First-principles data

According to DFT (r2SCAN), alpha-ZnP2O6 (T/K = 600) has a lattice thermal conductivity along the a axis of 1.7 W/m·K, a κL,b of 1.5 W/m·K and a lattice thermal conductivity along [001] of 4.5 W/m·K.
According to DFT (r2SCAN), hexagonal Sr-Au-Ga compound SrAu3Ga in P63/mmc has a reflectivity for light of wavelength 450 nm of 64 %, a reflectivity for light of wavelength 550 nm of 61 %, a reflectivity for light of wavelength 633 nm of 58 % and a reflectivity for light of wavelength 650 nm of 61 %.
According to r²SCAN+U+rVV10, NiO2 in P63mc (at 300 K) has a median speed of heat-carrying phonons along the highest-κ direction of 4.6 km/s and a median lifetime of heat-carrying phonons along the direction of highest thermal conductivity of 26 ps.
At the r²SCAN+rVV10 level, monoclinic strontium arsenide SrAs2 in P21/m shows a Fermi-level density of states of 0.050 per eV per atom.
At the r²SCAN+rVV10 level, monoclinic barium palladium chloride BaPdCl6 in C2/c shows an average QTAIM atomic volume of Ba of 25.2 Å³, an average QTAIM atomic volume of Pd of 12.5 Å³ and an average QTAIM atomic volume of Cl of 28.4 Å³.
According to DFT (r2SCAN), rhombohedral Zr2CBi in R3m has a CIELAB lightness of 75, an a* coordinate in CIELAB color space of 2, a CIE 1976 b* coordinate of 4 and a chroma in the CIE L*a*b* colour space of 4.
At the hybrid DFT (HSE06) level, orthorhombic (NO2)OsF6 in Cmmm shows a theoretical min. direct gap of 3.61 eV.
According to r²SCAN with HSE06 band edges, the O_F defect in trigonal strontium magnesium zinc fluoride SrMgZnF6 in P-31c (under the most favorable growth conditions for the defect) has an energy of formation for net charge +1 with the electron chemical potential at the VBM of 0.68 eV, an energy of formation for net charge 0 with the electron chemical potential at the VBM of 2.05 eV and an energy of formation for net charge -1 with the electron chemical potential at the VBM of 6.00 eV.
According to DFT (PBEsol), orthorhombic LiEuPSe4 in Ama2 has a ΔHf of -0.91 eV per atom.
At the r²SCAN+SOC level, Ta5Ru in Cmmm shows a density of states within about 0.4 eV of the Fermi energy of 0.771 states/eV per atom.
At the r²SCAN+U shifted to the HSE06 gap level, cubic strontium cobalt molybdenum oxide Sr2CoMoO6 in Fm-3m shows a static refractive index n(0) of 2.33, an optical dielectric constant of 5.44, a refractive index at 589 nm of 2.53, a direct absorption onset at α = 1 μm⁻¹ of 2.63 eV, a theoretical absorption onset relative to the band gap of 0.37 eV and a direct absorption onset at α = 10 μm⁻¹ of 2.78 eV.
At the DFT (r2SCAN) level, Ba2Pt6GaB in R-3m shows an unscreened Drude plasma frequency ħω_p of 3.34 eV, a minimum Drude plasma frequency over polarization directions of 1.96 eV, a ħω of the lowest plasmon of 12.31 eV, a total solar absorptance of an opaque surface of 45 %, a T_vis of a 10 nm film of 26 % and a hyperbolic bandwidth of 0.00 eV.
According to r²SCAN+rVV10, monoclinic titanium iridium selenide Ti2IrSe6 in C2/m has a reflectivity for light of wavelength 450 nm of 36 %, a reflectivity for light of wavelength 550 nm of 39 %, a reflectivity for light of wavelength 633 nm of 35 % and a reflectivity for light of wavelength 650 nm of 34 %.
According to MEAM (force field), L10 CoPt in P4/mmm (+2% [001] uniaxial strain, lateral dimensions fixed) (remark: without LO-TO splitting) has a maximum zone-center phonon frequency (no LO-TO splitting) of 209 cm^-1.
According to HSE06 with spin–orbit coupling, holes in Mg2CdZnO4 in I-42m has a thermoelectric power (TEP) at 600 K with doping of 1e+18 per cubic centimetre of 781 μV/K, a thermoelectric power (TEP) at 600 K with doping of 1e+19 per cubic centimetre of 582 μV/K, a thermoelectric power (TEP) at 600 K with doping of 1e+20 per cubic centimetre of 386 μV/K and a thermoelectric power (TEP) at 600 K with doping of 1e+21 per cubic centimetre of 203 μV/K.
At the r²SCAN+rVV10 level, monoclinic IrTeI in P21/m shows an electron m* at 13° relative to the a–b plane normal of 0.22 m_0, an effective electron mass at 13° to the a direction of 0.65 m_0 and an electron mass parallel to the b-axis of 0.89 m_0.
At the r²SCAN+rVV10 level, monoclinic Li2TeO3 in C2/c shows an elastic shear modulus of 22.5 GPa, a Young's modulus of 53.0 GPa, a Poisson's ratio (μ) of 0.18, a volumetric mass density of 3.99 g/cm3, an inverse volume compressibility of 22.1 GPa and a universal anisotropy index (5G_V/GR + KV/KR − 6) of 1.8.
At the r²SCAN+rVV10 with HSE06 band edges level, the Sn_i defect in orthorhombic tin oxide SnO in Pmn21 (remark: further charges may be stable) shows a no. of unpaired e⁻ (charge +2) of 0.00, a no. of unpaired e⁻ (charge +1) of 1 and a no. of unpaired e⁻ (charge 0) of 0.00.
At the DFT (r2SCAN) level, orthorhombic niobium boride Nb5B6 in Cmmm shows a ΔHf of -0.85 eV per atom.
At the GFN1-xTB (tight binding) level, rhombohedral GaAl2BAs4 in R3m shows a K0 of 80 GPa.
At the DFT (r2SCAN) level, triclinic calcium copper tungsten oxide CaCuW2O8 in P-1 shows a K0 of 83 GPa.
According to DFT (r2SCAN), tetragonal yttrium gold silicide YAu6Si2 in P4/mmm has an average QTAIM atomic volume of Y of 15.3 Å³, an average QTAIM atomic volume of Au of 19.9 Å³ and an average QTAIM atomic volume of Si of 14.0 Å³.
At the MACE-MPA-0 (machine-learned potential) level, Li2BaTiO4 in I-42m shows a Voigt–Reuss–Hill shear modulus of 32.44 GPa, a polycrystalline Young's modulus (Hill) of 84.49 GPa, a c11 of 130.9 GPa, a c12 of 57.98 GPa, a c13 of 45.20 GPa and a c33 of 94.45 GPa.
According to r²SCAN+rVV10, the Cl_i defect in tetragonal magnesium mercury cadmium telluride MgHg2Cd2Te5 in I-4m2 has a relaxation volume of one Cl interstitial of 15.6 Å³.